First-principles data

face-centered cubic aluminium was studied in PBE, where its cell volume (4 atoms) equals 65.96 Å³.
Ca3Al2GaSi2TaO14 (C2, #5) was studied in PBEsol, where its cell volume (Z = 2) equals 549.5 Å³ and its volume per atom equals 11.94 Å³.
Within HSEsol, Y2RuPtZn (Imm2, #44) is found to have a cell volume (Z = 2) of 196.2 Å³.
Within r²SCAN, FeCo6Al5 (P4/mmm, #123) is found to have a cell volume of 136.6 Å³ and a number of atoms in the cell of 12.
Within optB88-vdW, ZnPbO3 (R-3, #148) is found to have a cell volume (hexagonal axes) of 388.0 Å³ and a number of atoms in the cell of 30.
Within MACE-MPA-0 (machine-learned potential), MgZn2O3 (P-3m1) is found to have a cell volume of 60.02 Å³, a number of formula units Z of 1 and a volume per atom of 10.00 Å³.
KCu2NbS4 (Ama2, #40) was studied in HSE06, where its cell volume (Z = 4) equals 784.6 Å³ and its volume per atom equals 24.52 Å³.
Within r²SCAN, CdAl4As4S (R3m, #160) is found to have a cell volume (hexagonal axes) of 697.2 Å³ and a number of atoms in the cell of 30.
Within LDA, AlCl2I (C2/m, #12) (remark: doubtful: it relaxed to a cell whose proportions differ from the given one's by over 8%) is found to have a cell volume (16 atoms) of 485.7 Å³.
Y6NiSi2 (P-62m, #189) was studied in optB86b-vdW, where its cell volume (9 atoms) equals 215.9 Å³.
Within r2SCAN+rVV10, Mo2TaSe2Te4 (P3m1, #156) is found to have a cell volume of 227.7 Å³, a number of formula units Z of 1 and a volume per atom of 25.30 Å³.
Sc3TiNi4 (P4/mmm, #123) was studied in r²SCAN, where its cell volume (Z = 1) equals 120.4 Å³ and its volume per atom equals 15.05 Å³.
Within r2SCAN+SOC, WC2 (R-3m, #166) is found to have a cell volume (hexagonal axes) of 76.96 Å³ and a number of atoms in the cell of 9.
Hf5In (P4/mmm, #123) was studied in PBEsol, where its cell volume equals 128.3 Å³ and its number of atoms in the cell equals 6.
BePb3STe3 (R3m, #160) was studied in r2SCAN0, where its cell volume (hexagonal axes) equals 813.6 Å³ and its number of formula units Z equals 3.
CoTa4Te4 (P4/m, #83) was studied in r2SCAN+rVV10, where its cell volume (18 atoms) equals 523.3 Å³.
AuAgSn (Imm2, #44) was studied in LDA, where its cell volume (Z = 2) equals 122.4 Å³.
Within LDA, SrCa2LaRu (P4/mmm, #123) is found to have a cell volume of 165.3 Å³, a number of formula units Z of 1 and a volume per atom of 33.07 Å³.
Within LDA, Ag2HgSiSeTe3 (Cm, #8) is found to have a cell volume of 447.6 Å³ and a number of atoms in the cell of 16.
rock-salt CsF (Fm-3m) was studied in r²SCAN, where its cell volume equals 217.3 Å³ and its number of atoms in the cell equals 8.
Within r²SCAN, Ta3AlC2 (P63/mmc) is found to have a cell volume of 158.5 Å³, a number of formula units Z of 2 and a volume per atom of 13.21 Å³.
Within PBEsol, In2Ga3As5 (R3m, #160) is found to have a cell volume (hexagonal axes) of 746.7 Å³ and a number of formula units Z of 3.
Within MACE-MPA-0 (machine-learned potential), Sr4BiSbO (Cmcm, #63) is found to have a cell volume of 882.5 Å³ and a number of formula units Z of 4.
MoN (Pnma) was studied in r2SCAN+SOC, where its cell volume equals 80.44 Å³ and its number of atoms in the cell equals 8.